Computed values

Within r²SCAN+rVV10, Ge<sub>26</sub>As<sub>30</sub>Te<sub>44</sub> glass (remark: a learned potential made the glass) is found to have a harmonic phonon specific heat at 100 K of 0.191 kJ/(kg K), a harmonic phonon specific heat at 150 K of 0.221 kJ/(kg K), a harmonic phonon specific heat at 200 K of 0.235 kJ/(kg K), a harmonic phonon specific heat at 250 K of 0.242 kJ/(kg K), a harmonic phonon specific heat at 300 K of 0.246 kJ/(kg K) and a harmonic phonon specific heat at 400 K of 0.250 kJ/(kg K).

Within r²SCAN, glassy Fe<sub>64</sub>Si<sub>14</sub>B<sub>22</sub> (remark: a learned potential made the glass) is found to have a harmonic phonon specific heat at 500 K of 0.552 kJ/(kg K) and a harmonic phonon specific heat at 600 K of 0.564 kJ/(kg K).

Within r²SCAN, glassy Fe<sub>68</sub>Ta<sub>16</sub>Cu<sub>7</sub>P<sub>9</sub> (remark: a learned potential made the glass; some cells are partly ordered) is found to have a harmonic phonon specific heat at 100 K of 0.192 kJ/(kg K), a harmonic phonon specific heat at 150 K of 0.252 kJ/(kg K), a harmonic phonon specific heat at 200 K of 0.283 kJ/(kg K), a harmonic phonon specific heat at 250 K of 0.300 kJ/(kg K), a harmonic phonon specific heat at 300 K of 0.310 kJ/(kg K) and a harmonic phonon specific heat at 400 K of 0.321 kJ/(kg K).

amorphous Hf76La16Si8 oxynitride with 44% N was studied in r²SCAN+rVV10 (remark: a learned potential made the glass), where its harmonic phonon specific heat at 100 K equals 0.119 kJ/(kg K), its harmonic phonon specific heat at 150 K equals 0.171 kJ/(kg K), its harmonic phonon specific heat at 200 K equals 0.211 kJ/(kg K), its harmonic phonon specific heat at 250 K equals 0.241 kJ/(kg K), its harmonic phonon specific heat at 300 K equals 0.264 kJ/(kg K) and its harmonic phonon specific heat at 400 K equals 0.294 kJ/(kg K).

Ge<sub>34</sub>Te<sub>37</sub>Se<sub>29</sub> glass was studied in r²SCAN+rVV10 (remark: a learned potential made the glass), where its harmonic phonon specific heat at 100 K equals 0.194 kJ/(kg K), its harmonic phonon specific heat at 150 K equals 0.225 kJ/(kg K), its harmonic phonon specific heat at 200 K equals 0.240 kJ/(kg K), its harmonic phonon specific heat at 250 K equals 0.248 kJ/(kg K), its harmonic phonon specific heat at 300 K equals 0.252 kJ/(kg K) and its harmonic phonon specific heat at 400 K equals 0.257 kJ/(kg K).

Within r²SCAN+rVV10, (B<sub>2</sub>O<sub>3</sub>)<sub>0.538</sub>(SiO<sub>2</sub>)<sub>0.462</sub> glass (remark: a learned potential made the glass) is found to have a harmonic phonon specific heat at 500 K of 1.13 kJ/(kg K) and a harmonic phonon specific heat at 600 K of 1.22 kJ/(kg K).

(Al<sub>2</sub>O<sub>3</sub>)<sub>0.546</sub>(TiO<sub>2</sub>)<sub>0.319</sub>(La<sub>2</sub>O<sub>3</sub>)<sub>0.134</sub> glass was studied in r²SCAN+rVV10 (remark: a learned potential made the glass), where its harmonic phonon specific heat at 500 K equals 0.744 kJ/(kg K) and its harmonic phonon specific heat at 600 K equals 0.778 kJ/(kg K).

(In<sub>2</sub>O<sub>3</sub>)<sub>0.43</sub>(Ga<sub>2</sub>O<sub>3</sub>)<sub>0.133</sub>(ZnO)<sub>0.266</sub>(SiO<sub>2</sub>)<sub>0.172</sub> glass was studied in r²SCAN+rVV10 (remark: a learned potential made the glass), where its harmonic phonon specific heat at 500 K equals 0.487 kJ/(kg K) and its harmonic phonon specific heat at 600 K equals 0.503 kJ/(kg K).

amorphous Zr67Ti33 was studied in r²SCAN (remark: a learned potential made the glass; some cells are partly ordered), where its harmonic phonon specific heat at 100 K equals 0.228 kJ/(kg K), its harmonic phonon specific heat at 150 K equals 0.274 kJ/(kg K), its harmonic phonon specific heat at 200 K equals 0.294 kJ/(kg K), its harmonic phonon specific heat at 250 K equals 0.304 kJ/(kg K), its harmonic phonon specific heat at 300 K equals 0.310 kJ/(kg K) and its harmonic phonon specific heat at 400 K equals 0.316 kJ/(kg K).

Within r²SCAN+rVV10, (ZnO)<sub>0.642</sub>(Ga<sub>2</sub>O<sub>3</sub>)<sub>0.235</sub>(SiO<sub>2</sub>)<sub>0.123</sub> glass (remark: a learned potential made the glass) is found to have a harmonic phonon specific heat at 500 K of 0.602 kJ/(kg K) and a harmonic phonon specific heat at 600 K of 0.623 kJ/(kg K).

Ge<sub>28</sub>Sb<sub>19</sub>Te<sub>26</sub>Se<sub>27</sub> glass was studied in r²SCAN+rVV10 (remark: a learned potential made the glass), where its harmonic phonon specific heat at 100 K equals 0.196 kJ/(kg K), its harmonic phonon specific heat at 150 K equals 0.224 kJ/(kg K), its harmonic phonon specific heat at 200 K equals 0.236 kJ/(kg K), its harmonic phonon specific heat at 250 K equals 0.242 kJ/(kg K), its harmonic phonon specific heat at 300 K equals 0.246 kJ/(kg K) and its harmonic phonon specific heat at 400 K equals 0.249 kJ/(kg K).

Si<sub>0.67</sub>B<sub>0.33</sub>O<sub>1.38</sub>N<sub>0.303</sub> glass was studied in r²SCAN+rVV10 (remark: a learned potential made the glass), where its harmonic phonon specific heat at 100 K equals 0.259 kJ/(kg K), its harmonic phonon specific heat at 150 K equals 0.412 kJ/(kg K), its harmonic phonon specific heat at 200 K equals 0.546 kJ/(kg K), its harmonic phonon specific heat at 250 K equals 0.663 kJ/(kg K), its harmonic phonon specific heat at 300 K equals 0.764 kJ/(kg K) and its harmonic phonon specific heat at 400 K equals 0.922 kJ/(kg K).

Within r²SCAN+rVV10, (In<sub>2</sub>O<sub>3</sub>)<sub>0.333</sub>(GeO<sub>2</sub>)<sub>0.4</sub>(SiO<sub>2</sub>)<sub>0.267</sub> glass (remark: a learned potential made the glass) is found to have a harmonic phonon specific heat at 500 K of 0.526 kJ/(kg K) and a harmonic phonon specific heat at 600 K of 0.547 kJ/(kg K).

(La<sub>2</sub>O<sub>3</sub>)<sub>0.315</sub>(ZrO<sub>2</sub>)<sub>0.462</sub>(Ta<sub>2</sub>O<sub>5</sub>)<sub>0.223</sub> glass was studied in r²SCAN+rVV10 (remark: a learned potential made the glass), where its harmonic phonon specific heat at 100 K equals 0.152 kJ/(kg K), its harmonic phonon specific heat at 150 K equals 0.223 kJ/(kg K), its harmonic phonon specific heat at 200 K equals 0.275 kJ/(kg K), its harmonic phonon specific heat at 250 K equals 0.314 kJ/(kg K), its harmonic phonon specific heat at 300 K equals 0.341 kJ/(kg K) and its harmonic phonon specific heat at 400 K equals 0.375 kJ/(kg K).

(HfO<sub>2</sub>)<sub>0.51</sub>(ZrO<sub>2</sub>)<sub>0.4</sub>(SrO)<sub>0.09</sub> glass was studied in r²SCAN+rVV10 (remark: a learned potential made the glass), where its harmonic phonon specific heat at 500 K equals 0.393 kJ/(kg K) and its harmonic phonon specific heat at 600 K equals 0.405 kJ/(kg K).

Within r²SCAN+rVV10, amorphous Hf51Ti39Zr10 oxide (remark: a learned potential made the glass) is found to have a harmonic phonon specific heat at 100 K of 0.146 kJ/(kg K), a harmonic phonon specific heat at 150 K of 0.224 kJ/(kg K), a harmonic phonon specific heat at 200 K of 0.287 kJ/(kg K), a harmonic phonon specific heat at 250 K of 0.334 kJ/(kg K), a harmonic phonon specific heat at 300 K of 0.369 kJ/(kg K) and a harmonic phonon specific heat at 400 K of 0.414 kJ/(kg K).

Within r²SCAN+rVV10, (ZnO)<sub>0.431</sub>(SnO<sub>2</sub>)<sub>0.318</sub>(ZrO<sub>2</sub>)<sub>0.226</sub>(In<sub>2</sub>O<sub>3</sub>)<sub>0.026</sub> glass (remark: a learned potential made the glass) is found to have a harmonic phonon specific heat at 100 K of 0.186 kJ/(kg K), a harmonic phonon specific heat at 150 K of 0.276 kJ/(kg K), a harmonic phonon specific heat at 200 K of 0.345 kJ/(kg K), a harmonic phonon specific heat at 250 K of 0.395 kJ/(kg K), a harmonic phonon specific heat at 300 K of 0.431 kJ/(kg K) and a harmonic phonon specific heat at 400 K of 0.476 kJ/(kg K).

Within r²SCAN+rVV10, (ZnO)<sub>0.699</sub>(Al<sub>2</sub>O<sub>3</sub>)<sub>0.075</sub>(SiO<sub>2</sub>)<sub>0.14</sub>(SnO<sub>2</sub>)<sub>0.086</sub> glass (remark: a learned potential made the glass) is found to have a harmonic phonon specific heat at 100 K of 0.233 kJ/(kg K), a harmonic phonon specific heat at 150 K of 0.336 kJ/(kg K), a harmonic phonon specific heat at 200 K of 0.417 kJ/(kg K), a harmonic phonon specific heat at 250 K of 0.479 kJ/(kg K), a harmonic phonon specific heat at 300 K of 0.526 kJ/(kg K) and a harmonic phonon specific heat at 400 K of 0.588 kJ/(kg K).

Within r²SCAN+rVV10, Ge<sub>12</sub>As<sub>30</sub>Te<sub>26</sub>S<sub>32</sub> glass (remark: a learned potential made the glass) is found to have a harmonic phonon specific heat at 100 K of 0.216 kJ/(kg K), a harmonic phonon specific heat at 150 K of 0.262 kJ/(kg K), a harmonic phonon specific heat at 200 K of 0.288 kJ/(kg K), a harmonic phonon specific heat at 250 K of 0.302 kJ/(kg K), a harmonic phonon specific heat at 300 K of 0.311 kJ/(kg K) and a harmonic phonon specific heat at 400 K of 0.320 kJ/(kg K).

Within r²SCAN+rVV10, (Al<sub>2</sub>O<sub>3</sub>)<sub>0.38</sub>(La<sub>2</sub>O<sub>3</sub>)<sub>0.278</sub>(Y<sub>2</sub>O<sub>3</sub>)<sub>0.194</sub>(HfO<sub>2</sub>)<sub>0.148</sub> glass (remark: a learned potential made the glass) is found to have a harmonic phonon specific heat at 500 K of 0.508 kJ/(kg K) and a harmonic phonon specific heat at 600 K of 0.526 kJ/(kg K).

Ge<sub>11</sub>Se<sub>81</sub>S<sub>8</sub> glass was studied in r²SCAN+rVV10 (remark: a learned potential made the glass), where its harmonic phonon specific heat at 100 K equals 0.230 kJ/(kg K), its harmonic phonon specific heat at 150 K equals 0.273 kJ/(kg K), its harmonic phonon specific heat at 200 K equals 0.296 kJ/(kg K), its harmonic phonon specific heat at 250 K equals 0.308 kJ/(kg K), its harmonic phonon specific heat at 300 K equals 0.316 kJ/(kg K) and its harmonic phonon specific heat at 400 K equals 0.324 kJ/(kg K).

(HfO<sub>2</sub>)<sub>0.913</sub>(Al<sub>2</sub>O<sub>3</sub>)<sub>0.087</sub> glass was studied in r²SCAN+rVV10 (remark: a learned potential made the glass), where its harmonic phonon specific heat at 100 K equals 0.117 kJ/(kg K), its harmonic phonon specific heat at 150 K equals 0.178 kJ/(kg K), its harmonic phonon specific heat at 200 K equals 0.227 kJ/(kg K), its harmonic phonon specific heat at 250 K equals 0.264 kJ/(kg K), its harmonic phonon specific heat at 300 K equals 0.292 kJ/(kg K) and its harmonic phonon specific heat at 400 K equals 0.328 kJ/(kg K).

(SiO<sub>2</sub>)<sub>0.726</sub>(Y<sub>2</sub>O<sub>3</sub>)<sub>0.172</sub>(Al<sub>2</sub>O<sub>3</sub>)<sub>0.102</sub> glass was studied in r²SCAN+rVV10 (remark: a learned potential made the glass), where its harmonic phonon specific heat at 100 K equals 0.231 kJ/(kg K), its harmonic phonon specific heat at 150 K equals 0.359 kJ/(kg K), its harmonic phonon specific heat at 200 K equals 0.464 kJ/(kg K), its harmonic phonon specific heat at 250 K equals 0.548 kJ/(kg K), its harmonic phonon specific heat at 300 K equals 0.616 kJ/(kg K) and its harmonic phonon specific heat at 400 K equals 0.716 kJ/(kg K).

Ge<sub>19</sub>As<sub>17</sub>Se<sub>31</sub>S<sub>33</sub> glass was studied in r²SCAN+rVV10 (remark: a learned potential made the glass), where its harmonic phonon specific heat at 500 K equals 0.392 kJ/(kg K) and its harmonic phonon specific heat at 600 K equals 0.396 kJ/(kg K).

Within r²SCAN+rVV10, (La<sub>2</sub>O<sub>3</sub>)<sub>0.681</sub>(SiO<sub>2</sub>)<sub>0.319</sub> glass (remark: a learned potential made the glass) is found to have a harmonic phonon specific heat at 100 K of 0.182 kJ/(kg K), a harmonic phonon specific heat at 150 K of 0.254 kJ/(kg K), a harmonic phonon specific heat at 200 K of 0.303 kJ/(kg K), a harmonic phonon specific heat at 250 K of 0.337 kJ/(kg K), a harmonic phonon specific heat at 300 K of 0.361 kJ/(kg K) and a harmonic phonon specific heat at 400 K of 0.392 kJ/(kg K).

Hf<sub>0.84</sub>Mg<sub>0.16</sub>O<sub>0.754</sub>N<sub>0.724</sub> glass was studied in r²SCAN+rVV10 (remark: a learned potential made the glass), where its harmonic phonon specific heat at 100 K equals 0.114 kJ/(kg K), its harmonic phonon specific heat at 150 K equals 0.167 kJ/(kg K), its harmonic phonon specific heat at 200 K equals 0.209 kJ/(kg K), its harmonic phonon specific heat at 250 K equals 0.241 kJ/(kg K), its harmonic phonon specific heat at 300 K equals 0.265 kJ/(kg K) and its harmonic phonon specific heat at 400 K equals 0.296 kJ/(kg K).

Within r²SCAN+rVV10, Hf<sub>0.56</sub>Al<sub>0.35</sub>Si<sub>0.09</sub>O<sub>1.111</sub>N<sub>0.476</sub> glass (remark: a learned potential made the glass) is found to have a harmonic phonon specific heat at 500 K of 0.407 kJ/(kg K) and a harmonic phonon specific heat at 600 K of 0.425 kJ/(kg K).

(SiO<sub>2</sub>)<sub>0.717</sub>(TiO<sub>2</sub>)<sub>0.214</sub>(Li<sub>2</sub>O)<sub>0.07</sub> glass was studied in r²SCAN+rVV10 (remark: a learned potential made the glass), where its harmonic phonon specific heat at 100 K equals 0.277 kJ/(kg K), its harmonic phonon specific heat at 150 K equals 0.433 kJ/(kg K), its harmonic phonon specific heat at 200 K equals 0.562 kJ/(kg K), its harmonic phonon specific heat at 250 K equals 0.668 kJ/(kg K), its harmonic phonon specific heat at 300 K equals 0.756 kJ/(kg K) and its harmonic phonon specific heat at 400 K equals 0.885 kJ/(kg K).

(SiO<sub>2</sub>)<sub>0.617</sub>(Al<sub>2</sub>O<sub>3</sub>)<sub>0.13</sub>(La<sub>2</sub>O<sub>3</sub>)<sub>0.105</sub>(SrO)<sub>0.148</sub> glass was studied in r²SCAN+rVV10 (remark: a learned potential made the glass), where its harmonic phonon specific heat at 100 K equals 0.225 kJ/(kg K), its harmonic phonon specific heat at 150 K equals 0.334 kJ/(kg K), its harmonic phonon specific heat at 200 K equals 0.422 kJ/(kg K), its harmonic phonon specific heat at 250 K equals 0.494 kJ/(kg K), its harmonic phonon specific heat at 300 K equals 0.551 kJ/(kg K) and its harmonic phonon specific heat at 400 K equals 0.635 kJ/(kg K).

Within r²SCAN+rVV10, Si<sub>77</sub>C<sub>15</sub>H<sub>8</sub> glass (at.%, density 2.190 g/cm³) (remark: a learned potential made the glass) is found to have a harmonic phonon specific heat at 500 K of 0.917 kJ/(kg K) and a harmonic phonon specific heat at 600 K of 0.951 kJ/(kg K).

C<sub>91</sub>H<sub>9</sub> glass (at.%, density 2.639 g/cm³) was studied in r²SCAN+rVV10 (remark: a learned potential made the glass), where its harmonic phonon specific heat at 100 K equals 0.0911 kJ/(kg K), its harmonic phonon specific heat at 150 K equals 0.222 kJ/(kg K), its harmonic phonon specific heat at 200 K equals 0.383 kJ/(kg K), its harmonic phonon specific heat at 250 K equals 0.557 kJ/(kg K), its harmonic phonon specific heat at 300 K equals 0.729 kJ/(kg K) and its harmonic phonon specific heat at 400 K equals 1.04 kJ/(kg K).

Ge<sub>23</sub>Si<sub>18</sub>Sb<sub>18</sub>Se<sub>41</sub> glass was studied in r²SCAN+rVV10 (remark: a learned potential made the glass), where its harmonic phonon specific heat at 100 K equals 0.209 kJ/(kg K), its harmonic phonon specific heat at 150 K equals 0.253 kJ/(kg K), its harmonic phonon specific heat at 200 K equals 0.279 kJ/(kg K), its harmonic phonon specific heat at 250 K equals 0.293 kJ/(kg K), its harmonic phonon specific heat at 300 K equals 0.303 kJ/(kg K) and its harmonic phonon specific heat at 400 K equals 0.313 kJ/(kg K).